orthorhombic Cu2CdSnTe2S2 (Fmm2) | r²SCAN+rVV10 | heat of formation: -0.34 eV atom⁻¹